DD-RSH-CAM gives V<sub>S</sub> in As1 Na3 S3 in P2<sub>1</sub>3 a (2+/+) level relative to the valence band maximum of 0.84 eV, a (2+/+) level's depth below the conduction band minimum of 3.50 eV, a (+/0) level relative to the valence band maximum of 2.37 eV and a (+/0) level's depth below the conduction band minimum of 1.98 eV.

DFT (r2SCAN) predicts that pyrochlore ruthenate Eu<sub>2</sub>Ru<sub>2</sub>O<sub>7</sub> has a free-carrier plasma frequency of 0.97 eV, a v<sub>F</sub>,rms of 0.65 ×10⁵ m/s, a resistivity–mean free path product (ρλ) of 41.4 ×10⁻¹⁶ Ω m² and a spin polarisation of the current of 24 %.

hybrid DFT (HSE06) gives H<sub>i</sub> in B2 Ba2 Ca1 O6 in C2/m a (+/-) level relative to the valence band maximum of 3.60 eV and a (+/-) level's depth below the conduction band minimum of 2.30 eV.

DFT-PBEsol predicts that Cd3ZnS3Te in P3m1 (-3% biaxial strain in the (0001) plane) has an energy difference ΔE with respect to the unstrained lattice of 13.23 meV per atom and a direction-averaged in-plane stress σ<sub>ip</sub> (positive for tension) of -2.865 GPa.

PBEsol+DMFT at 600 K with a fixed double counting gives Al15 Rh7 Ti8 in Imm2 a magnetic-ion contribution to the states at the poorer edge of the DMFT gap (0 if there is no gap or a wide band sets it) of 0.00 %.

r²SCAN+U+rVV10 gives Br8 Ge3 Mn1 in R-3m a formation energy of -0.72 eV atom⁻¹.

DFT (r2SCAN) gives La2 S5 Ti1 in Pnma an average QTAIM charge of La of 1.90 e, an average QTAIM charge of Ti of 1.86 e and an average QTAIM charge of S of -1.13 e.

DFT (r2SCAN) predicts that Ag3 Sc1 Zn2 in P6<sub>3</sub>/mmc has an EFG tensor eigenvalue V<sub>zz</sub> for Sc of -2.05 ×10²¹ V/m², an EFG asymmetry parameter η at the Sc site of 0.00, an abs(C<sub>Q</sub>) for Sc of 10.9 MHz, a highest nuclear quadrupole resonance frequency of scandium of 2.34 MHz, an EFG tensor eigenvalue V<sub>zz</sub> for Zn of 3.83 ×10²¹ V/m² and an EFG asymmetry parameter η at the Zn site of 0.00.

DFT (r2SCAN) gives Ga5 La2 Zn3 in P-4m2 an interband imaginary permittivity ε″ at 3 eV of 17 and an interband imaginary permittivity ε″ at 5 eV of 6.9.

r²SCAN+rVV10 gives a-SnO<sub>2</sub>-Al<sub>2</sub>O<sub>3</sub>-In<sub>2</sub>O<sub>3</sub>-ZnO (molar ratio 84.9:3.8:3.8:7.5) (remark: a learned potential made the glass) a Cahill-Pohl lower limit to the thermal conductivity at 300 K of 0.99 W/(m·K), a Cahill minimum lattice thermal conductivity κ<sub>min</sub> at high temperature of 1.1 W/(m·K), a longitudinal sound velocity of 5.40 km s⁻¹ and a transverse elastic wave velocity of 2.74 km s⁻¹.

r²SCAN+D3(BJ)-ATM predicts that neutral V<sub>Pd</sub> (site 4 of 4) in Ag1 Au2 Pd9 in P4/mmm (24-atom supercell) has a DOS near E<sub>F</sub> (about ±0.4 eV) of 1.135 states/eV per atom.

DFT (r2SCAN) predicts that Au2 S4 Sr1 in I4<sub>1</sub>/a (at a temperature of 600 K) has a median free path of the heat carriers of 54 nm, a v<sub>median</sub> of heat-carrying phonons of 2.0 km s⁻¹ and a τ<sub>median</sub> of heat-conducting phonons of 24 ps.

HSE06+BSE predicts that Cs1 Li2 S4 Ta1 in I-42m has an E<sub>b</sub>^exc of the direct-exciton ground state of 1.185 eV and a lowest optically allowed excitonic transition energy of 2.312 eV.

r²SCAN+rVV10 with HSE06 band edges gives Sr on Ag's site in Rb2AgNbS4 in Fddd (remark: further charges may be stable) a PL FWHM (300 K, hole capture, initial charge 0) of 0.38 eV.

r²SCAN+U shifted to the HSE06 gap predicts that Al1 Cr1 In2 O6 in R3 has a n<sub>o</sub>(589 nm) of 2.07 and a refractive index along the c axis at 589 nm of 2.01.

r²SCAN+rVV10 with HSE06 band edges gives P6<sub>3</sub>/mmc WSe<sub>2</sub>(0001) deposited on R-3m NaYS<sub>2</sub>(10-14) an E<sub>v</sub>(WSe<sub>2</sub>) - E<sub>v</sub>(NaYS<sub>2</sub>) of 0.724 eV and an E<sub>c</sub>(WSe<sub>2</sub>) - E<sub>c</sub>(NaYS<sub>2</sub>) of -1.04 eV.